{"formula": "Mg2HgZnTe4", "sg": "#8", "xc": "PET-OMAD-S (machine-learned potential)", "unit-cell volume (16 atoms) [Å³]": 516.1}